First-principles data

We ran r2SCAN+rVV10 with HSE06 band edges on Cu3Au(111) on a BeO(11−20) (wurtzite type) substrate and found that its Φ_Bn is 5.20 eV.
We ran r2SCAN+rVV10 with HSE06 band edges on TiSi2(010) [Cmcm] on a RuIn3(001) [P42/mnm] substrate (remark: this method failed a lab check: a barrier's change between two metals on one substrate) and found that its Φ_Bn is 0.158 eV and its Φ_Bp is 0.402 eV.
We ran r2SCAN with hybrid band edges on the amorphous Si0.8Ta0.2O1.53N0.38/GaSb interface (remark: a learned potential made the glass; this method failed its lab check) and found that its electron barrier height is 2.53 eV and its hole barrier height is 3.318 eV.
When Fm-3m Au(111) on R-3m Ba3V2O8(0001) is calculated with r2SCAN+rVV10 with HSE06 band edges (remark: this method failed a lab check: a barrier's change between two metals on one substrate), the Φ_Bn is 3.72 eV and the Φ_Bp is 1.62 eV.
We ran r2SCAN+rVV10 with HSE06 band edges on P63/mcm Ta5N6(0001) on R-3 CaPtF6(01-12) (remark: this method failed a lab check: a barrier's change between two metals on one substrate) and found that its Φ_Bn is 1.00 eV and its Φ_Bp is 3.64 eV.
We ran r2SCAN+rVV10 with HSE06 band edges on Na(110) on a Sr-terminated SrSnO3(010) (orthorhombic perovskite type) substrate and found that its Φ_Bn is 0.04 eV.
We ran r2SCAN+rVV10 with HSE06 band edges on Fm-3m TaN(100) on P63cm GdInO3(10-10) (remark: this method failed a lab check: a barrier's change between two metals on one substrate; 4f levels left out) and found that its Φ_Bn is 0.73 eV and its Φ_Bp is 2.81 eV.
When Ta(110) [Im-3m] on a SnSe2(0001) [P-3m1] substrate is calculated with r2SCAN+rVV10 with HSE06 band edges (remark: this method failed a lab check: a barrier's change between two metals on one substrate), the Φ_Bn is 0.30 eV and the Φ_Bp is 0.97 eV.
When substitutional S on the Si site at the type-B NiSi2/Si(111) interface (1.95×10¹⁴ per cm²) is calculated with DFT-HSE06 (remark: a lone dopant may differ; an idealized interface; the same calculation in r2SCAN failed its lab check), the Φ_Bn is 0.42 eV and the p-type SBH is 0.73 eV.
We ran r2SCAN with HSE06 band edges on ScNiSi on AlN(0001) (remark: this method failed its lab check) and found that its Φ_Bn is 2.91 eV and its Φ_Bp is 2.70 eV.
We ran r2SCAN with hybrid band edges on the amorphous Al2Sr2O5/4H-SiC interface (remark: a learned potential made the glass; this method failed a lab check: barrier for electrons) and found that its electron barrier height is 0.738 eV.
When P4/mmm MnPt(101) on P63/m Ca5P3O12F(0001) is calculated with r2SCAN+rVV10 with HSE06 band edges (remark: this method failed a lab check: a barrier's change between two metals on one substrate), the Φ_Bn is 3.75 eV and the Φ_Bp is 3.79 eV.
We ran r2SCAN with HSE06 band edges on ZrB12 on Si(110) (remark: this method failed its lab check) and found that its Φ_Bn is 0.43 eV and its Φ_Bp is 0.69 eV.
We ran r2SCAN+rVV10 with HSE06 band edges on RuAl(110) [Pm-3m] on a Rb2O(111) [Fm-3m] substrate (remark: this method failed a lab check: a barrier's change between two metals on one substrate) and found that its Φ_Bn is 2.03 eV and its Φ_Bp is 0.720 eV.
We ran r2SCAN+rVV10 with HSE06 band edges on Co2FeAl(110) [Fm-3m] on a TiNiSn(110) [F-43m] substrate (remark: this method failed a lab check: a barrier's change between two metals on one substrate) and found that its Φ_Bn is 0.17 eV and its Φ_Bp is 0.42 eV.
When HoMg(111) [Pm-3m] on an InSe(0001) [P63/mmc] substrate is calculated with r2SCAN+rVV10 with HSE06 band edges (remark: this method failed a lab check: a barrier's change between two metals on one substrate; 4f levels left out), the Φ_Bn is 0.79 eV and the Φ_Bp is 0.33 eV.
We ran r2SCAN with HSE06 band edges on Ag on Ga2AsSb(001) (remark: this method failed a lab check: a barrier's change between two contacts on one III–V crystal; this method failed a lab check: a barrier's change between two nitrides or other such compounds on Si or Ge) and found that its Φ_Bn is 0.241 eV and its Φ_Bp is 0.171 eV.
When ZrSi2(010) [Cmcm] on an YCuO2(10-10) [P63/mmc] substrate is calculated with r2SCAN+rVV10 with HSE06 band edges (remark: this method failed a lab check: a barrier's change between two metals on one substrate), the Φ_Bn is 1.51 eV and the Φ_Bp is 2.42 eV.
We ran r2SCAN with HSE06 band edges on Y2In on Si(111) (remark: this method failed its lab check) and found that its Φ_Bn is 0.29 eV and its Φ_Bp is 0.83 eV.
When MnGa(101) [P4/mmm] on a Na2S(111) [Fm-3m] substrate is calculated with r2SCAN+rVV10 with HSE06 band edges (remark: this method failed a lab check: a barrier's change between two metals on one substrate), the Φ_Bn is 1.29 eV and the Φ_Bp is 2.29 eV.
We ran r2SCAN with HSE06 band edges on ScZn on GaN(000-1) (remark: this method failed its lab check) and found that its Φ_Bn is 0.24 eV and its Φ_Bp is 2.91 eV.
We ran r2SCAN+rVV10 with HSE06 band edges on Pm-3m VTc(110) on P63/mmc WSe2(0001) (remark: this method failed a lab check: a barrier's change between two metals on one substrate) and found that its Φ_Bn is 0.510 eV and its Φ_Bp is 0.905 eV.
When CoSn2 on InAs(100) is calculated with r2SCAN with HSE06 band edges (remark: this method failed its lab check), the Φ_Bn is -0.35 eV and the Φ_Bp is 0.60 eV.
We ran r2SCAN with HSE06 band edges on Pt on CdTe(110) (remark: this method failed a lab check: a barrier's change between two contacts on one III–V crystal; this method failed a lab check: a barrier's change between two nitrides or other such compounds on Si or Ge) and found that its Φ_Bn is 0.12 eV and its Φ_Bp is 1.12 eV. In experiments on Pt on CdTe, the Schottky barrier for electrons is 0.89 eV (300 K, n-type, highest reported value) and the Schottky barrier for holes is 1.03 eV.
When Pd2B(101) [Pnnm] on a TiP2S6(100) [Fdd2] substrate is calculated with r2SCAN+rVV10 with HSE06 band edges (remark: this method failed a lab check: a barrier's change between two metals on one substrate), the Φ_Bn is 0.71 eV and the Φ_Bp is 1.61 eV.
We ran r2SCAN with HSE06 band edges on TiGe2 on ZnO(0001) (remark: this method failed its lab check) and found that its Φ_Bn is -0.96 eV and its Φ_Bp is 3.46 eV.
When Nb2Se3(10-1) [P21/m] on a BaF2(110) [Fm-3m] substrate is calculated with r2SCAN+rVV10 with HSE06 band edges (remark: this method failed a lab check: a barrier's change between two metals on one substrate), the Φ_Bn is 4.33 eV and the Φ_Bp is 4.50 eV.
When Bi(01-12) [R-3m] on a Rb3AuO(110) [Pm-3m] substrate is calculated with r2SCAN+rVV10 with HSE06 band edges (remark: this method failed a lab check: a barrier's change between two metals on one substrate), the Φ_Bn is 0.56 eV and the Φ_Bp is 0.42 eV.
When Cu(111) [Fm-3m] on a SnO2(101) [P42/mnm] substrate, coincidence cell 2 is calculated with r2SCAN+rVV10 with HSE06 band edges (remark: this method failed a lab check: a barrier's change between two metals on one substrate), the Φ_Bn is 0.0217 eV and the Φ_Bp is 2.83 eV. Experiment gives Cu on SnO2 a Schottky barrier for electrons of 0.47 eV (298 K, photoresponse).
When RuAl(100) [Pm-3m] on a ZnSe(110) [F-43m] substrate is calculated with r2SCAN+rVV10 with HSE06 band edges (remark: this method failed a lab check: a barrier's change between two metals on one substrate), the Φ_Bn is 1.18 eV and the Φ_Bp is 1.16 eV.
We ran r2SCAN+rVV10 with HSE06 band edges on P63/mmc Hf(0001) on R-3m Ba2NF(10-14) (remark: this method failed a lab check: a barrier's change between two metals on one substrate) and found that its Φ_Bn is 0.16 eV and its Φ_Bp is 1.68 eV.
When W(111) [Pm-3n] on a BaMg2Sb2(0001) [P-3m1] substrate is calculated with r2SCAN+rVV10 with HSE06 band edges (remark: this method failed a lab check: a barrier's change between two metals on one substrate), the Φ_Bn is 0.0586 eV and the Φ_Bp is 1.11 eV.